r²SCAN predicts that LiRb4F6 (Cc) has a unit cell volume of 944.7 Å³ and a number of formula units Z of 4.

r²SCAN predicts that Sc2Te (Pnma) has a unit cell volume of 853.6 Å³ and a number of atoms in the cell of 36.

HISS gives Lu3As2Bi (P-3m1) a volume of the conventional unit cell (Z = 1) of 150.9 Å³ and a volume per atom of 25.15 Å³.

GGA-PBE predicts that PdPtZn2 (P4/mmm) has a unit cell volume (Z = 1) of 58.18 Å³.

MACE-MPA-0 (machine-learned potential) predicts that fergusonite LuNbO4 (C2/c) has a unit cell volume of 291.7 Å³, a number of formula units Z of 4 and a volume per atom of 12.16 Å³.

PET-MAD-S 1.6 (machine-learned potential) predicts that LiYSrSe3 (Cmcm) has a unit cell volume of 603.9 Å³ and a number of formula units Z of 4.

r2SCAN+rVV10 gives selenium(IV) oxide (SeO2) (Cmce) a unit cell volume of 1174 Å³ and a number of atoms in the cell of 72.

GGA-PBE gives Ti3Mo3C2N4 (P3m1) a unit-cell volume (Z = 1) of 122.7 Å³.

r²SCAN gives Ni11CuSn2Te4 (P4mm) a volume of the conventional unit cell (18 atoms) of 276.7 Å³.

EAM (force field) gives Co7Ag (P4/mmm) a unit cell volume (8 atoms) of 95.87 Å³.

GGA-PBEsol gives TaNbN2 (P-3m1) a cell volume of 83.43 Å³ and a number of atoms in the cell of 8.

r2SCAN+U+rVV10 gives trirutile-type magnesium bismuthate a volume of the unit cell (Z = 2) of 226.8 Å³.

HSE06+D3(BJ) predicts that C8H10N2 (P21/c) has a cell volume V (40 atoms) of 354.9 Å³.

SevenNet-0+D3(BJ) (machine-learned potential) gives TiHf3S8 (P2/m) a unit cell volume (12 atoms) of 247.2 Å³.

GGA-PBEsol gives TiHfCs4Cl12 (R-3m) a unit cell volume (hexagonal axes) of 1623 Å³ and a number of atoms in the cell of 54.

GGA-PBE gives SnPb4Se5 (I4/mmm) a cell volume (Z = 2) of 599.0 Å³.

HSE06 gives Au3Ta (Pmmn) a cell volume V of 137.4 Å³ and a number of formula units Z of 2.

MACE-MPA-0+D3(BJ) (machine-learned potential) predicts that K2PbCd2Te4 (C2/m) has a volume of the conventional unit cell (Z = 2) of 619.7 Å³.

r²SCAN gives NiScP (Pnma) a cell volume (Z = 4) of 166.0 Å³.

PET-OMat-S+D3(BJ) (machine-learned potential) predicts that ZnHg2MgTe4 (P3m1) has a unit-cell volume of 263.0 Å³ and a number of formula units Z of 1.

GGA-PBE predicts that AlNi3Lu2Si4 (Ibam) has a conventional cell volume (Z = 4) of 601.2 Å³.

r2SCAN+rVV10 gives AsS (Pbcn) a unit cell volume of 1428 Å³ and a number of formula units Z of 32.

PET-MAD-S 1.6 (machine-learned potential) predicts that Sc5SiSe3S (Cm) has a volume of the conventional unit cell of 399.4 Å³, a number of atoms in the cell of 20 and a volume per atom of 19.97 Å³.

GGA-PBE predicts that RuOCl2 (Cmmm) has a cell volume V of 184.1 Å³, a number of atoms in the cell of 8 and a volume per atom of 23.01 Å³.